Crystal, Space group, Method, Result
La₈Ga₂Bi, "C2/m, no. 12", r²SCAN, La 5d projected DOS at the Fermi level (states/eV per La atom) 0.99; La 4f projected DOS at the Fermi level (states/eV per La atom) 0.13; Ga 4s projected DOS at the Fermi level (states/eV per Ga atom) 0.034; Ga 4p projected DOS at the Fermi level (states/eV per Ga atom) 0.29; Bi 6s projected DOS at the Fermi level (states/eV per Bi atom) 0.037; Bi 6p projected DOS at the Fermi level (states/eV per Bi atom) 0.16
MnInVF6, C2, r²SCAN+U, effective mass of electrons 34.00 m₀
AgMg₂AlTe₄, "I4̄, no. 82", r²SCAN, crystal density 4.46 g/cm3; decomposition energy ΔEd (compound minus competing phases) 12 meV atom⁻¹; cohesive energy 3.11 eV per atom
Li₄ScUO₆, "C2, no. 5", r²SCAN+U, U atomic magnetic moment μ(U) 0.88 μ_B